Computed values

La<sub>6</sub>Co<sub>2</sub>Pd [P-31m] was studied in SevenNet-0 (machine-learned potential) (remark: doubtful: it relaxed to a cell whose proportions differ from the given one's by over 8%), where its lowest optical phonon frequency at Γ (imaginary shown as negative) equals -32.97 cm^-1. Within r²SCAN+rVV10, tetragonal barium tetrafluorostannate is found to have a Ba-projected mean phonon frequency of 100 cm^-1, a Sn-projected mean phonon frequency of 133 cm^-1 and a F-projected mean phonon frequency of 235 cm^-1.